Calculated properties

Fe3LuB2 [P6/mmm, hexagonal] by PBE => ΔHf -0.39 eV per atom
Al3HfB8 [P6/mmm, hexagonal] by PBEsol => ΔHf -0.25 eV per atom
SrPt2Ga [R-3m] by PBEsol => ΔHf -0.74 eV per atom
CdTe2 [Pa-3, cubic] by r²SCAN+rVV10 => ΔHf -0.31 eV per atom
ZrVO7P [Pca21, orthorhombic] by r2SCAN => ΔHf -2.88 eV per atom
Al5MoWTi [P4/mmm, tetragonal] by LDA (remark: doubtful: it includes the strain energy of another functional's geometry) => ΔHf -0.19 eV per atom
RbI2 [P-1] by rev-vdW-DF2 => ΔHf -1.00 eV per atom
half-Heusler AlLiSi by r2SCAN => ΔHf -0.25 eV per atom